First-principles data

## Pb3Se2Te (space group #15)
DFT-PBEsol results
conventional cell volume: 717.9 Å³
number of formula units Z: 4
volume per atom: 29.91 Å³

## CsScSe3Zn (space group #63)
DFT-r2SCAN results
unit cell volume (Z = 4): 679.0 Å³
volume per atom: 28.29 Å³